First-principles data

According to r2SCAN+rVV10, Cs3HIBr (P21/m) has an energy above hull of 42 meV/atom, a cohesive energy of 2.61 eV/atom, a density of 3.93 g/cm³ and a formation energy with spin-orbit coupling of -1.340 eV/atom. At the r2SCAN+rVV10 level, an YB2(10-10)/AgScSe2(10-10) stack shows a shortest distance across of 1.99 Å and an interface dipole of -0.99 eV. According to r2SCAN with HSE06 band edges, Mg on Si's site in Na2MgSi5O12 (P2/c) (site 2f at 0.5 0.85 0.25) (remark: further charges may be stable) has an emission width at 300 K (electron capture at charge -1) of 0.91 eV. According to HSE06, ZrNiSi2 (Pmma) (keeping the ZrTiSi2 lattice) has a calculated band gap of 0.00 eV. At the r2SCAN + SOC level, negative charge carriers (e⁻) in TlClO4 (Pnma) shows a highest power factor over relaxation time (300 K) of 12 ×10¹⁰ W/(m K² s), a highest power factor over relaxation time (600 K) of 27 ×10¹⁰ W/(m K² s) and a highest power factor over relaxation time (900 K) of 34 ×10¹⁰ W/(m K² s). According to r2SCAN, Ag6Ga (R-3m) has a plasma frequency of 7.76 eV, a rms Fermi velocity of 11.8 ×10⁵ m/s, a resistivity times mean free path of 9.90 ×10⁻¹⁶ Ω m², a lowest plasma frequency of 7.43 eV, a highest plasma frequency of 7.92 eV and a resistivity times mean free path along best axis of 9.48 ×10⁻¹⁶ Ω m². According to r2SCAN, MgTi2CoIr2Al2 (P-4m2) has a bulk modulus of 177 GPa. According to HSE06, Rb3Ce2MgSe6 (C2/m) has a sizes of the largest moments within atomic spheres (Ce) of 0.72 μB. At the r2SCAN level, HfCoGe2 (P4/nmm) shows a lowest optical phonon at the zone centre (negative if imaginary) of 97.31 cm⁻¹. At the r2SCAN level, Sr3MoSe6 (P21/c) shows a mean distance from the Se site to its first shell of neighbours of 2.540 Å. According to rVV10, HfTi2S3Se3 (P3m1) has an elastic constant C33 of 42.80 GPa, an elastic constant C44 of 11.48 GPa and a Poisson's ratio (Hill average) of 0.245. At the r2SCAN+rVV10 level, amorphous SnO2–ZnO–In2O3 (45.5 mol% SnO2, 40.9 mol% ZnO, 13.6 mol% In2O3) (remark: a learned potential made the glass) shows a mean Born charge (In) of 3.29 e, a mean Born charge (O) of -2.10 e, a mean Born charge (Sn) of 4.01 e and a mean Born charge (Zn) of 2.19 e. According to r2SCAN, InAl2N3 (P63mc) (treated as non-magnetic) has a density of 4.84 g/cm³ and a cohesive energy of 5.00 eV/atom. At the r2SCAN+rVV10 level, MgSc6Te8 (Fm-3m) shows a wavelength (dip in reflectance) of 400 nm and a reflectance (dip in reflectance) of 30 %. According to r2SCAN, Co in dilute solid solution in YB12 (Fm-3m) (remark: it replaces Y; with a chemical potential of -3.45 eV for the replaced atom) has a heat of solution from its element of 2.50 eV. According to r2SCAN+U, ZnMnO2 (I-42d) has a hole mass (in the ab plane) of 3.4 m_e and a hole mass (along c) of 12 m_e. According to LDA, InGa2N3 (I-4m2) has a volume of 12.5 Å³ per atom. At the r2SCAN+U level, SrZnCoF6 (P-31c) (for T = 300 K) shows a median free path (heat carriers) of 16 nm, a median speed (heat carriers) of 2.5 km/s and a median lifetime (heat carriers) of 5.7 ps. According to r2SCAN, Dy3BeCrS7 (P63) (for T = 600 K) has a lattice thermal conductivity within one 100 nm grain (a) of 0.73 W/(m K), a lattice thermal conductivity within one 100 nm grain (b) of 0.73 W/(m K) and a lattice thermal conductivity within one 100 nm grain (c) of 1.4 W/(m K). According to r2SCAN+rVV10, Cs2Ag2ThSe4 (C2/m) has a rms displacement at 298 K (Cs, a) of 0.137 Å, a rms displacement at 298 K (Cs, b) of 0.144 Å, a rms displacement at 298 K (Cs, c) of 0.130 Å, a rms displacement at 298 K (Ag, a) of 0.131 Å, a rms displacement at 298 K (Ag, b) of 0.139 Å and a rms displacement at 298 K (Ag, c) of 0.152 Å. According to r2SCAN + SOC, negative charge carriers (e⁻) in Cd4Te2SeS (I-42m) has a highest power factor over relaxation time (300 K) of 1.2 ×10¹⁰ W/(m K² s), a highest power factor over relaxation time (600 K) of 3.4 ×10¹⁰ W/(m K² s) and a highest power factor over relaxation time (900 K) of 6.2 ×10¹⁰ W/(m K² s). According to r2SCAN, GdGa (Cmcm) (elements: metals) (remark: another defect is cheaper) has an energy of the cheapest swap of two unlike atoms of 2.81 eV. According to r2SCAN, Sr2Cu6ZnAl (C2/m) has a colour CIELAB (L*) of 84, a colour CIELAB (a*) of 2, a colour CIELAB (b*) of 5 and a colour CIELAB (C*) of 6. According to r2SCAN+rVV10, KCe2S6 (Immm) has a field gradient Vzz (K) of 0.19 ×10²¹ V/m², a field gradient's asymmetry (K) of 0.48, a quadrupole coupling size (K) of 0.272 MHz and a highest NQR line (K) of 0.141 MHz. According to r2SCAN+rVV10, a Nb3B4(011)/FeSe2(010) stack has a shortest distance across of 2.49 Å and an interface dipole of -0.791 eV. At the r2SCAN + SOC level, TbIr3B2 (P6/mmm) (remark: The undoped crystal's own electrons and holes change the coefficient by 10 μV/K or more up to 10²¹ per cm³ at 300 K, up to 10²¹ at 600 K and up to 10²¹ at 900 K, and the second set's often at heavier doping and lower temperature too. Those values, of which some even have their sign reversed, hang on the overlap, and on giving electrons and holes the same relaxation time. r2SCAN can close a real gap. In the DFT code and without spin-orbit coupling, HSE06 gives these bands no gap) shows a undoped conductivity over relaxation time (300 K) of 350 ×10¹⁸ per Ω m s, a undoped conductivity over relaxation time (600 K) of 360 ×10¹⁸ per Ω m s and a undoped conductivity over relaxation time (900 K) of 360 ×10¹⁸ per Ω m s. According to r2SCAN+rVV10, RbMnP2Se7 (P1) has a formation energy of -0.49 eV per atom. According to HSE06, Rh3Zn2Sb (P-3m1) (-2.4% uniaxial strain parallel to [11-20]) has a calculated band gap of 0.00 eV. According to r2SCAN+U, MgCo2F6 (R3) has a switching barrier upper bound of 208 meV/atom. According to r2SCAN with HSE06 band edges, a vacant O site in TlVO(SO4)2 (P212121) (Wyckoff position 4a (0.05, 0.59, 0.36)) (remark: further charges may be stable) has a zero phonon line (hole capture at charge +1) of 1.64 eV, a relaxation energy (hole capture at charge +1) of 0.99 eV, a mean phonon energy (hole capture at charge +1) of 76 meV and a classical barrier to nonradiative capture (hole capture at charge +1) of 0.10 eV. According to LDA, In5AlAs6 (P-4m2) has a formation energy of -0.25 eV per atom. At the PBEsol level, Ge2O (P-3m1) (remark: doubtful: it relaxed to a cell whose proportions differ from the given one's by over 8%) shows a lowest optical phonon at the zone centre (negative if imaginary) of -238.3 cm⁻¹.